With PET-OMat-S (machine-learned potential), we obtain for rock-salt zirconium(III) nitride in Fm-3m a volume of the unit cell (Z = 4) of 97.07 Å³.
With PET-MAD-S 1.6 (machine-learned potential), we obtain for InNaO in P4/mmm a volume of the unit cell of 48.96 Å³, a number of atoms in the cell of 3 and a volume per atom of 16.32 Å³.
Calculations on Ir3Zn7 in C2/m with MACE-MPA-0 (machine-learned potential) yield a volume of the unit cell of 282.1 Å³ and a number of atoms in the cell of 20.
Calculations on Ba4Bi2O in I4mm with MACE-MPA-0+D3(BJ) (machine-learned potential) yield a volume of the unit cell of 522.2 Å³ and a number of atoms in the cell of 14.